First-principles data

According to r2SCAN+rVV10, YInSeS (P6̄m2, no. 187) has an electron effective mass m_n* (density of states) of 0.86 m0, an effective conduction band density of states (300 K) of 2e+19 per cm³, an energy difference between the first and second conduction bands of 0.46 eV, a m_h of 0.30 m0, a valence-band density-of-states effective mass of 0.33 m0 and a N_V (300 K) of 4.7e+18 per cm³.

At the r2SCAN+rVV10 level, La₃MgO (Pm3̄m, no. 221) shows a minimum La–O interatomic distance of 2.55 Å and a minimum La–Mg interatomic distance of 3.61 Å.

According to r2SCAN+rVV10, SrCeP₂ (R3̄m, no. 166) has a convex hull distance ΔE_hull of 0.0 meV/atom, a cohesive energy of the solid of 4.85 eV per atom and a calculated density of 4.54 g/cm3.

At the DFT (r2SCAN) level, Cr2RhIr5 (Amm2) shows a formation energy per atom of -0.20 eV per atom.

At the r2SCAN+rVV10 shifted to the HSE06 gap level, Rb₂GeCl₄F₂ (C2/m, no. 12) shows a direct-transition absorption onset at α = 1 × 10⁴ cm⁻¹ of 5.16 eV, a calculated absorption onset relative to the band gap of 0.65 eV, a direct-transition absorption onset at α = 10 × 10⁴ cm⁻¹ of 5.73 eV, a direct optical absorption coefficient α at λ = 589 nm of 0.00 per μm and a photovoltaic efficiency limit of a 0.5 μm film from direct optical transitions of 0.0 %.

At the r2SCAN+rVV10 level, the CoPtTe₄(101) surface (P2/m, no. 10) (Te termination above Pt and, on the other side, Te termination above Co) shows a mean surface excess energy per unit area of 0.65 J/m2 and a mean direction-averaged surface stress (tensile positive) of 0.8 N/m.

According to r2SCAN+rVV10, gold diantimonide (P3̄m1, no. 164) has an unscreened plasma frequency of 8.77 eV, a Fermi velocity v_F (rms) of 11.7 ×10⁵ m/s, a ρ_0 × λ of 8.10 ×10⁻¹⁶ Ω m², a minimum plasma frequency of 8.45 eV, a maximum plasma frequency of 8.93 eV and a figure of merit ρλ along the optimal transport axis of 7.95 ×10⁻¹⁶ Ω m².

At the r2SCAN+rVV10 level, melt-quenched amorphous germanium-tellurium-selenium (26 at.% Ge, 5 at.% Te and 69 at.% Se) (remark: a learned potential made the glass) shows a mass density (ρ) of 4.202 g/cm3, a Young modulus of 13.830 GPa, a mean coordination number (MCN) of 2.540, a mean bond distance of 2.395 Å and a formation energy E_f of -0.151 eV per atom.

At the r2SCAN+U level, La2ZnMnO6 (P21/c) shows a modulus of the zinc nuclear quadrupole coupling e²Qq/h of 0.814 MHz, a max. NQR freq. (Zn) of 0.215 MHz, a V_zz(Mn) of -0.29 ×10²¹ V/m², a quadrupole asymmetry parameter for manganese of 0.32, a modulus of the manganese nuclear quadrupole coupling e²Qq/h of 2.32 MHz and a max. NQR freq. (Mn) of 0.682 MHz.

According to r2SCAN with independent particles and HSE06's gap, AgThNTe (P4/nmm) (gap: HSE06, wavelength: 795, thickness: 500) has a variation of the optical absorption onset with polarisation of 0.72 eV, an absorption coefficient at 795 nm of 0.00 per μm, a maximum theoretical power conversion efficiency (PCE) of a solar absorber layer 500 nm thick of 19.6 % and a high-frequency dielectric constant ε_∞ in the independent-particle approximation of 9.14.

According to DFT (PBEsol), ZrTiSb (P4/nmm) has a (ρλ)_ab of 14.34 10⁻¹⁶ Ω m², a product of resistivity and electron mean free path along the c direction of 33.57 10⁻¹⁶ Ω m² and an isotropic Poisson ratio (VRH) of 0.343.

According to r2SCAN with HSE06 band edges, S on the O site (S_{O}) in cubic dysprosium sesquioxide (remark: further charges may be stable) has an unpaired-spin count for q = +4 of 0.00, an unpaired-spin count for q = +2 of 0.00, an unpaired-spin count for q = 0 of 0.00 and an unpaired-spin count for q = -1 of 1.